{"compound": "rhombohedral SrCuAu4Ga2", "space_group": "R-3m, no. 166", "method": "DFT-r2SCAN", "ΔHf [eV per atom]": -0.36}
{"compound": "orthorhombic Ti3MoIr2", "space_group": "Cmmm, no. 65", "method": "DFT-r2SCAN", "ΔHf [eV per atom]": -0.81}